Simulation summary

According to BLYP, orthorhombic GaAlO$_3$ [Pmn2$_1$] has a volume of the unit cell (10 atoms) of 147.7 Å³ and a volume per atom of 14.77 Å³.

According to LDA, NbAg3 [Fm-3m] has a volume of the unit cell of 262.3 Å³ and a number of formula units Z of 4.

At the PBEsol level, cubic MoMn$_3$Se$_4$ [P-43m] (remark: doubtful) shows a volume of the unit cell (8 atoms) of 166.1 Å³.

At the rMS-RPBEl level, CrH3 [Pm-3m] shows a volume of the unit cell of 21.27 Å³ and a number of formula units Z of 1.

According to PBE, hexagonal Ta$_2$Nb$_2$CN$_3$ [P-6m2] has a volume of the unit cell of 88.78 Å³, a number of atoms in the cell of 8 and a volume per atom of 11.10 Å³.

According to HSE06, orthorhombic Zr$_3$TiNb$_2$Sn$_2$Pb [Amm2] has a volume of the unit cell of 380.9 Å³ and a number of atoms in the cell of 18.

According to r2SCAN, Sc3Mg2Ag4 [P-3m1] has a volume of the unit cell of 176.4 Å³ and a number of atoms in the cell of 9.

At the r2SCAN+D4 level, 1T-IrTe$_2$ shows a volume of the unit cell of 73.23 Å³, a number of formula units Z of 1 and a volume per atom of 24.41 Å³.

According to SevenNet-l3i5 (machine-learned potential), Sr4Al2C [I41/amd] has a volume of the unit cell (Z = 4) of 860.4 Å³.

According to HSEsol, monoclinic Nb$_2$Pt$_2$Ag$_5$Pd$_3$ [Cm] has a volume of the unit cell of 377.2 Å³ and a number of formula units Z of 2.

According to HSE06, hexagonal SbSi$_3$N$_3$ [P6$_3$mc] has a volume of the unit cell (14 atoms) of 209.0 Å³.

According to MACE-MPA-0 (machine-learned potential), TiMoGe [R3m] (remark: doubtful: it relaxed to a cell whose proportions differ from the given one's by over 8%) has a volume of the unit cell (hexagonal axes, 9 atoms) of 143.7 Å³ and a volume per atom of 15.96 Å³.

At the PBEsol level, cubic Nb$_4$Mn$_4$Ru$_4$Al$_3$Ga [P-43m] shows a volume of the unit cell of 220.5 Å³ and a number of formula units Z of 1.

According to PET-OMat-S (machine-learned potential), ε-NbN [P6$_3$/mmc] has a volume of the unit cell (Z = 4) of 88.88 Å³.

At the r2SCAN+rVV10 level, LaZn2P2 [P-3m1] shows a volume of the unit cell of 99.10 Å³ and a number of formula units Z of 1.

At the LDA level, super-tetragonal BiFeO$_3$ shows a volume of the unit cell of 62.81 Å³, a number of formula units Z of 1 and a volume per atom of 12.56 Å³.